Computed values

formula, symmetry, case, theory, remark, result
Tl4TeSe4, C2/m, -, HSE06, -, calculated energy band gap 0.19 eV
BaTi2O5, C2, -, HSE06, -, ΔHf -3.25 eV per atom
KOH·H2O, P21/c, -, r²SCAN, -, specific heat at constant volume at 298 K 1.08 J/(g K)
LiVCl4, P-1, -, r2SCAN+U+rVV10, -, electron effective mass 19.00 m_e
Ba2PdAu3Ge4, P-4m2, -, r²SCAN, -, g(EF) 0.49 per eV per atom
La2In5Ge, Pbam, -, r²SCAN, -, ε2^inter(0.5 eV) 115; ε2^inter(0.75 eV) 52; ε2^inter(1 eV) 40; ε2^inter(1.25 eV) 38; ε2^inter(1.5 eV) 33; ε2^inter(2 eV) 20
Nb6CoAs2, P-62m, -, r²SCAN, -, CIELAB lightness 79; CIELAB a* 1; CIELAB b* 3; C* 3
C4H3P3, Pc, -, r2SCAN+D4, -, harmonic mean of the directional hole effective masses 2.025 m_e
C32H24N2O14Rh2, P-1, -, r2SCAN+rVV10, -, total magnetic moment per atom 0.04 μ_B/atom
LaAl(PO4)2, P-3, -, r²SCAN, -, one-dimensional rms displacement of La atoms at 0 K 0.038 Å; one-dimensional rms displacement of Al atoms at 0 K 0.043 Å; one-dimensional rms displacement of P atoms at 0 K 0.038 Å; one-dimensional rms displacement of O atoms at 0 K 0.057 Å
GaNbO4, I-4, -, r²SCAN, -, lowest zone-center optical phonon frequency (negative if imaginary) 14.05 cm-1
Mg3Cu2In, P4/mmm, "(001) biaxial strain, ε = +0.75%", HSE06, doubtful: this method may have relaxed the cell to another structure than the given one, lowest zone-center optical phonon frequency (negative if imaginary) 65.94 cm-1
CaInGa, P-6m2, -, r²SCAN, -, CIELAB lightness 86; CIELAB a* -1; CIELAB b* 3; C* 3
ZnCr3(SO4)6, R3, "gap: HSE06, wavelength: 365, period: 100, width: 30, height: 150", "r2SCAN with the gap of HSE06, with independent particles", -, "n (film, λ = 365 nm) 1.68; film extinction coefficient at 365 nm 0.04"
Co2O(CO3)2, C2, -, r2SCAN+U, -, conduction-band density-of-states effective mass 19 m_e; effective density of states in the conduction band at 300 K 2.1e+21 cm^-3; E(next same-spin CB) − E(lowest CB) 0.06 eV; effective mass (holes) 8.4 m_e; density-of-states mass md* for holes 11 m_e; hole effective density of states (Nv) at 300 K 8.8e+20 cm^-3
HgAlSeBr, P3m1, -, r2SCAN+rVV10, -, ΔHf -0.77 eV per atom
Ba2CaIn2O6, I4/mmm, -, r2SCAN + SOC, -, "Sa (undoped, 900 K) -374 μV/K; intrinsic Seebeck coefficient along the c axis at 900 K -915 μV/K"
CdSbO2F, P21/m, -, r2SCAN+rVV10 shifted to the HSE06 gap, -, refractive index at 589 nm in a direction 10° from the a axis 1.99; RI at 589 nm (close to the ab-plane normal) 2.07; RI at 589 nm (along b) 2.11
ThNi2Si2, P4/nmm, -, r²SCAN, -, lowest antisite pair formation energy 1.71 eV
Ba3BiPu2O9, P-3m1, -, HSE06, -, calculated energy band gap 2.03 eV
Mn2Al2As(11-1) surface, C2/m, -, r²SCAN, -, work function Φ 4.36 eV
W3TaN4, Pm, -, PBEsol, -, lowest zone-center optical phonon frequency (negative if imaginary) 75.79 cm-1
tetragonal BaTiO3, P4mm, electron transport, HSE06 + SOC, -, Seebeck coefficient at 600 K and a carrier concentration of 1e+18 cm⁻³ -615 μV/K; Seebeck coefficient at 600 K and a carrier concentration of 1e+19 cm⁻³ -417 μV/K; Seebeck coefficient at 600 K and a carrier concentration of 1e+20 cm⁻³ -226 μV/K; Seebeck coefficient at 600 K and a carrier concentration of 1e+21 cm⁻³ -65 μV/K
C2O3F6, P-1, -, r2SCAN+rVV10, -, average Bader charge of C 2.51 e; average Bader charge of O -0.35 e; average Bader charge of F -0.66 e